{"formula": "Cs₃F₆Tl", "sg": "#225", "xc": "PBEsol", "density [g/cm³]": 5.01}
{"formula": "ordered Ge₀.₅Si₀.₅O₂", "sg": "#82", "xc": "LAK", "remark": "doubtful", "hole mass (harmonic mean over directions) [m_e]": 4.893}